At the r²SCAN+rVV10 level, triclinic C28H22Ag2Cl2O8 in P-1, triclinic shows a rigidity modulus of 5.0 GPa, a Young's modulus of elasticity of 13.5 GPa, a transverse contraction ratio of 0.36, a ρ_calc of 2.09 g/cm3, a bulk modulus under hydrostatic loading of 15.9 GPa and a Ranganathan–Ostoja-Starzewski anisotropy index of 4.0. At the r2SCAN level, hexagonal WH in P63/mmc, hexagonal shows a rigidity modulus of 172 GPa, a Young's modulus of elasticity of 437 GPa, a transverse contraction ratio of 0.27, a ρ_calc of 17.5 g/cm3, a bulk modulus under hydrostatic loading of 316 GPa and a Ranganathan–Ostoja-Starzewski anisotropy index of 0.18. According to r2SCAN, LaAg3O4 in Pm-3n has a rigidity modulus of 26 GPa and a Young's modulus of elasticity of 73 GPa. According to r2SCAN, orthorhombic CaTiN2 in Pna21, orthorhombic has a rigidity modulus of 44.9 GPa, a Young's modulus of elasticity of 119 GPa, a transverse contraction ratio of 0.33, a ρ_calc of 3.28 g/cm3, a bulk modulus under hydrostatic loading of 110 GPa and a Ranganathan–Ostoja-Starzewski anisotropy index of 1.2. At the r2SCAN level, RbNdMo2O8 in Pbcn shows a rigidity modulus of 16 GPa and a Young's modulus of elasticity of 40 GPa. According to r2SCAN, orthorhombic ScMnSi2 in Pbam, orthorhombic has a rigidity modulus of 95.3 GPa, a Young's modulus of elasticity of 220 GPa, a transverse contraction ratio of 0.15, a ρ_calc of 4.36 g/cm3, a bulk modulus under hydrostatic loading of 103 GPa and a Ranganathan–Ostoja-Starzewski anisotropy index of 0.13. According to r²SCAN+rVV10, rhombohedral HgZnSe2 in R3m, rhombohedral has a rigidity modulus of 18.7 GPa, a Young's modulus of elasticity of 50.6 GPa, a transverse contraction ratio of 0.36, a ρ_calc of 6.89 g/cm3, a bulk modulus under hydrostatic loading of 58.4 GPa and a Ranganathan–Ostoja-Starzewski anisotropy index of 1.1. According to r2SCAN, hexagonal CaPdP in P-6m2, hexagonal has a rigidity modulus of 37.1 GPa, a Young's modulus of elasticity of 97.5 GPa, a transverse contraction ratio of 0.31, a ρ_calc of 4.95 g/cm3, a bulk modulus under hydrostatic loading of 79.4 GPa and a Ranganathan–Ostoja-Starzewski anisotropy index of 0.44.